| compound | space group | case | functional | remark | result |
|---|---|---|---|---|---|
| rhombohedral LuBi3O6 | R-3, #148 | - | DFT (r2SCAN) | - | Vzz(Bi) 36.5 ×10²¹ V/m²; EFG asymmetry parameter η at the Bi site 0.95; magnitude of e²qQ/h at the Bi site 372 MHz; highest nuclear quadrupole resonance frequency of bismuth 57.2 MHz |
| monoclinic MgHg2Te3 | Cc, #9 | (010) facet, 20.6 Å thin film | HISS | - | surface IP 5.75 eV |
| CuCrO4 | Imma | - | r2SCAN+rVV10 | - | E(VB) − E(VB−1) in the spin channel of the valence-band maximum 0.26 eV |
| K3Ho(PO4)2 | P21/m | - | hybrid DFT (HSE06) | 4f levels left out | calculated band gap 7.04 eV |
| amorphous aluminum scandium hafnium oxide (Sc/(Al+Sc+Hf) = 0.34, Hf/(Al+Sc+Hf) = 0.07) | - | - | r2SCAN+rVV10 | a learned potential made the glass; this method failed its lab check; its conductivities tend to be low | Allen–Feldman thermal conductivity κAF at T = 100 K 0.507 W m⁻¹ K⁻¹; Allen–Feldman thermal conductivity κAF at T = 150 K 0.789 W m⁻¹ K⁻¹; Allen–Feldman thermal conductivity κAF at T = 200 K 1.00 W m⁻¹ K⁻¹; Allen–Feldman thermal conductivity κAF at T = 250 K 1.16 W m⁻¹ K⁻¹; Allen–Feldman thermal conductivity κAF at T = 400 K 1.41 W m⁻¹ K⁻¹; Allen–Feldman thermal conductivity κAF at T = 500 K 1.49 W m⁻¹ K⁻¹ |
| hexagonal Sr3NBi | P63/mmc, #194 | - | DFT (r2SCAN) | - | formation enthalpy -1.07 eV/atom |
| Pt10FeNi | P2/m | - | r2SCAN+rVV10 | not the ground state | magnetization M 0.55 Bohr magnetons per atom |
| monoclinic TlHgBrF2 | P21/m, #11 | - | r2SCAN+rVV10 | - | E(VB) − E(VB−1) 0.09 eV |
| tetragonal Zr4Ru5Sn | P4/mmm, #123 | - | DFT (r2SCAN) | - | average partial charge on zirconium by Bader partitioning 1.58 e; average partial charge on ruthenium by Bader partitioning -1.36 e; average partial charge on tin by Bader partitioning 0.48 e |
| rhombohedral LiSnAs | R-3m, #166 | - | r2SCAN+rVV10 | - | formation enthalpy -0.43 eV/atom |
| Cd2Ge3O8 | C2/m | +2.4% uniaxial strain along [100] | DFT (PBEsol) | - | electron effective mass 0.23 m₀ |
| LaCu2Au | Cmcm | - | DFT (r2SCAN) | - | occupation n_5d per Au atom 9.6; centroid of the occupied Au 5d PDOS (EF = 0) -5.14 eV |